DFT (r2SCAN) run on silver palladium oxide AgPd₄O₅ (space group P4₂/m) finished: E_f = -0.51 eV/atom
r²SCAN and r²SCAN+rVV10 run on ScSbS₃ (space group P2₁/m) finished: ε(0) = 18.5
DFT (r2SCAN) run on intermetallic WNi₂Rh₂ (space group C2/m) finished: worst-axis ρ0λ = 10.5 ×10⁻¹⁶ Ω m², transport spin polarisation = 15 %
r²SCAN+U run on barium manganese niobium oxide Ba₃MnNb₂O₉ (space group P3̄m1) finished: mass-specific heat capacity at room temperature = 0.395 J g⁻¹ K⁻¹
DFT (r2SCAN) run on Sr3InP3 (space group Cmce) finished: electronic band gap at the r2SCAN level without SOC = 1.06 eV
r²SCAN+SOC run on Cu(C₄H₄N₂)(SCN) (space group P2₁) finished: relaxation-time-normalized electrical conductivity of the undoped crystal at 900 K = 0.0021 ×10¹⁸ per Ω m s
DFT (r2SCAN) run on niobium chromium boride Nb₃CrB₇ (space group Cmcm) finished: partial DOS of Nb 4d states at EF per eV and Nb atom = 0.51, partial DOS of Cr 3d states at EF per eV and Cr atom = 0.89, partial DOS of B 2p states at EF per eV and B atom = 0.068
r²SCAN+rVV10 run on zinc indium tin arsenide ZnIn₂SnAs₄ (space group I4̄2m), (001) slab, a half layer of In termination above 2 As finished: surface relaxation Δz of the outer In atoms (relative to the slab center, outward positive) = -1.19 angstrom
DFT (r2SCAN) run on Sr3(AsO4)2 (space group R-3m), (01-15) surface finished: surface energy γ = 0.75 J m-2
DFT (r2SCAN) run on calcium tin germanide CaSnGe (space group P3m1) finished: partial DOS of Ca 3d states at EF per eV and Ca atom = 0.032, partial DOS of Sn 5s states at EF per eV and Sn atom = 0.026, partial DOS of Sn 5p states at EF per eV and Sn atom = 0.050, partial DOS of Ge 4s states at EF per eV and Ge atom = 0.022, partial DOS of Ge 4p states at EF per eV and Ge atom = 0.060
r²SCAN+rVV10 run on molybdenum oxide MoO₃ (space group Cmcm), (010) slab, O termination above Mo, from the bulk band edges finished: surface electron affinity = 8.00 eV [experiment: MoO3 (Pnma): surface electron affinity = 6.4 eV]
r²SCAN+rVV10 run on Sm(0001)/Mo₃B₂(100) interface finished: separation work = 3.63 J m-2, smallest cross-interface atomic separation = 2.65 angstrom, work function difference (Sm minus Mo₃B₂) = -1.19 eV